{"compound": "B2 YPd", "method": "r2SCAN", "hull distance [meV per atom]": 34, "atomization energy per atom [eV atom⁻¹]": 5.00, "DOS at the Fermi level [per eV per atom]": 0.56, "γ_bare [mJ/(mol K²)]": 2.66, "ρ [g/cm³]": 7.58}
{"compound": "Sc3Ru2Pt", "space_group": "P4/mmm", "method": "r2SCAN", "hull distance [meV per atom]": 10, "atomization energy per atom [eV atom⁻¹]": 5.95, "DOS at the Fermi level [per eV per atom]": 0.39, "γ_bare [mJ/(mol K²)]": 5.52, "ρ [g/cm³]": 8.84, "formation energy per atom including spin-orbit coupling [eV atom⁻¹]": -0.879}
{"compound": "nickel manganese selenide (Ni5MnSe8)", "space_group": "#216", "method": "r2SCAN", "hull distance [meV per atom]": 37, "atomization energy per atom [eV atom⁻¹]": 3.74, "DOS at the Fermi level [per eV per atom]": 0.44, "γ_bare [mJ/(mol K²)]": 14.4, "ρ [g/cm³]": 6.28}
{"compound": "Nb-Au compound Nb3Au2", "space_group": "#139", "method": "r2SCAN", "hull distance [meV per atom]": 0.0, "atomization energy per atom [eV atom⁻¹]": 5.42, "DOS at the Fermi level [per eV per atom]": 0.68, "γ_bare [mJ/(mol K²)]": 8.05, "ρ [g/cm³]": 12.63, "formation energy per atom including spin-orbit coupling [eV atom⁻¹]": -0.212}
{"compound": "Pd-Cu-Zn compound Pd5CuZn6", "space_group": "#65", "method": "r2SCAN", "hull distance [meV per atom]": 14, "atomization energy per atom [eV atom⁻¹]": 3.27, "DOS at the Fermi level [per eV per atom]": 0.23, "γ_bare [mJ/(mol K²)]": 6.6, "ρ [g/cm³]": 9.95}
{"compound": "chromium molybdenum fluoride (Cr2MoF8)", "space_group": "#12", "method": "r2SCAN+U", "hull distance [meV per atom]": 96, "DOS at the Fermi level [per eV per atom]": 0.09, "γ_bare [mJ/(mol K²)]": 2.4, "ρ [g/cm³]": 4.20}
{"compound": "Mg-Nb-Ir compound Mg3NbIr4", "space_group": "#123", "method": "r2SCAN", "hull distance [meV per atom]": 0.0, "atomization energy per atom [eV atom⁻¹]": 5.57, "DOS at the Fermi level [per eV per atom]": 0.24, "γ_bare [mJ/(mol K²)]": 4.48, "ρ [g/cm³]": 12.92, "formation energy per atom including spin-orbit coupling [eV atom⁻¹]": -0.546}
{"compound": "Ba-Ni-Ag-Au compound Ba6NiAgAu2", "space_group": "#146", "method": "r2SCAN", "hull distance [meV per atom]": 76, "atomization energy per atom [eV atom⁻¹]": 2.98, "DOS at the Fermi level [per eV per atom]": 0.65, "γ_bare [mJ/(mol K²)]": 15.2, "ρ [g/cm³]": 5.36, "formation energy per atom including spin-orbit coupling [eV atom⁻¹]": -0.315}
{"compound": "EuSe2O5", "space_group": "#2", "method": "r2SCAN", "hull distance [meV per atom]": 27, "atomization energy per atom [eV atom⁻¹]": 4.27, "DOS at the Fermi level [per eV per atom]": 0.69, "γ_bare [mJ/(mol K²)]": 13.12, "ρ [g/cm³]": 5.28}
{"compound": "Fe2PtGe", "space_group": "P4/mmm", "method": "r2SCAN", "hull distance [meV per atom]": 86, "atomization energy per atom [eV atom⁻¹]": 4.89, "DOS at the Fermi level [per eV per atom]": 0.59, "γ_bare [mJ/(mol K²)]": 5.52, "ρ [g/cm³]": 11.58, "formation energy per atom including spin-orbit coupling [eV atom⁻¹]": -0.162}
{"compound": "Ca-Zn-Sn compound Ca12Zn6Sn", "space_group": "#204", "method": "r2SCAN", "hull distance [meV per atom]": 22, "atomization energy per atom [eV atom⁻¹]": 2.21, "DOS at the Fermi level [per eV per atom]": 0.51, "γ_bare [mJ/(mol K²)]": 22.8, "ρ [g/cm³]": 2.90, "formation energy per atom including spin-orbit coupling [eV atom⁻¹]": -0.260}
{"compound": "Zr2VTe4", "space_group": "C2/m", "method": "r2SCAN+rVV10", "hull distance [meV per atom]": 0.0, "atomization energy per atom [eV atom⁻¹]": 4.80, "DOS at the Fermi level [per eV per atom]": 0.37, "γ_bare [mJ/(mol K²)]": 6.09, "ρ [g/cm³]": 6.75, "formation energy per atom including spin-orbit coupling [eV atom⁻¹]": -0.949}
{"compound": "titanium vanadium phosphide (Ti3V2P3)", "space_group": "#193", "method": "r2SCAN", "hull distance [meV per atom]": 100, "atomization energy per atom [eV atom⁻¹]": 5.31, "DOS at the Fermi level [per eV per atom]": 0.70, "γ_bare [mJ/(mol K²)]": 13.12, "ρ [g/cm³]": 5.19}
{"compound": "strontium lanthanum telluride (Sr3LaTe4)", "space_group": "#65", "method": "r2SCAN+rVV10", "hull distance [meV per atom]": 33, "atomization energy per atom [eV atom⁻¹]": 4.47, "DOS at the Fermi level [per eV per atom]": 0.31, "γ_bare [mJ/(mol K²)]": 5.84, "ρ [g/cm³]": 5.28, "formation energy per atom including spin-orbit coupling [eV atom⁻¹]": -1.950}
{"compound": "Sc4AsSe2S", "space_group": "#10", "method": "r2SCAN", "hull distance [meV per atom]": 28, "atomization energy per atom [eV atom⁻¹]": 5.24, "DOS at the Fermi level [per eV per atom]": 0.48, "γ_bare [mJ/(mol K²)]": 9.12, "ρ [g/cm³]": 4.67}
{"compound": "Ca2RhPt3Sb4", "space_group": "P-4m2", "method": "r2SCAN", "hull distance [meV per atom]": 105, "atomization energy per atom [eV atom⁻¹]": 4.43, "DOS at the Fermi level [per eV per atom]": 0.58, "γ_bare [mJ/(mol K²)]": 13.6, "ρ [g/cm³]": 9.31, "formation energy per atom including spin-orbit coupling [eV atom⁻¹]": -0.728}
{"compound": "CaPt5As", "space_group": "R-3", "method": "r2SCAN", "hull distance [meV per atom]": 26, "atomization energy per atom [eV atom⁻¹]": 5.36, "DOS at the Fermi level [per eV per atom]": 0.55, "γ_bare [mJ/(mol K²)]": 9.10, "ρ [g/cm³]": 14.9, "formation energy per atom including spin-orbit coupling [eV atom⁻¹]": -0.564}
{"compound": "Ag2SnAsS4", "space_group": "#1", "method": "r2SCAN", "hull distance [meV per atom]": 91, "atomization energy per atom [eV atom⁻¹]": 3.16, "DOS at the Fermi level [per eV per atom]": 0.56, "γ_bare [mJ/(mol K²)]": 10.48, "ρ [g/cm³]": 5.27, "formation energy per atom including spin-orbit coupling [eV atom⁻¹]": -0.193}
{"compound": "VP3", "space_group": "Imm2", "method": "r2SCAN", "hull distance [meV per atom]": 134, "atomization energy per atom [eV atom⁻¹]": 4.10, "DOS at the Fermi level [per eV per atom]": 0.07, "γ_bare [mJ/(mol K²)]": 0.68, "ρ [g/cm³]": 4.21}
{"compound": "Fe-Ir compound FeIr7", "space_group": "#225", "method": "r2SCAN", "hull distance [meV per atom]": 0.0, "atomization energy per atom [eV atom⁻¹]": 6.89, "DOS at the Fermi level [per eV per atom]": 0.73, "γ_bare [mJ/(mol K²)]": 13.76, "ρ [g/cm³]": 20.73, "formation energy per atom including spin-orbit coupling [eV atom⁻¹]": -0.077}
{"compound": "iron vanadium selenide (Fe2VSe4)", "space_group": "#8", "method": "r2SCAN+rVV10", "hull distance [meV per atom]": 97, "atomization energy per atom [eV atom⁻¹]": 4.17, "DOS at the Fermi level [per eV per atom]": 0.48, "γ_bare [mJ/(mol K²)]": 7.84, "ρ [g/cm³]": 5.38}
{"compound": "zirconium iridium nitride (Zr4Ir2N)", "space_group": "#227", "method": "r2SCAN", "hull distance [meV per atom]": 0.0, "atomization energy per atom [eV atom⁻¹]": 7.17, "DOS at the Fermi level [per eV per atom]": 0.74, "γ_bare [mJ/(mol K²)]": 12.11, "ρ [g/cm³]": 10.58, "formation energy per atom including spin-orbit coupling [eV atom⁻¹]": -1.203}
{"compound": "Ca-Pd-Au compound CaPd6Au5", "space_group": "#71", "method": "r2SCAN", "hull distance [meV per atom]": 18, "atomization energy per atom [eV atom⁻¹]": 3.93, "DOS at the Fermi level [per eV per atom]": 0.31, "γ_bare [mJ/(mol K²)]": 8.8, "ρ [g/cm³]": 13.75, "formation energy per atom including spin-orbit coupling [eV atom⁻¹]": -0.280}
{"compound": "thallium monosulfide (TlS)", "space_group": "#166", "lab value": "TlS (I4/mcm): formation enthalpy = -52.72 kJ/mol, or -0.2732 eV/atom (298 K); TlS (tetragonal, I4/mcm): density = 7.62 g/cm³", "method": "r2SCAN+rVV10", "hull distance [meV per atom]": 3, "atomization energy per atom [eV atom⁻¹]": 3.04, "DOS at the Fermi level [per eV per atom]": 0.07, "γ_bare [mJ/(mol K²)]": 0.30, "ρ [g/cm³]": 7.94, "formation energy per atom including spin-orbit coupling [eV atom⁻¹]": -0.274}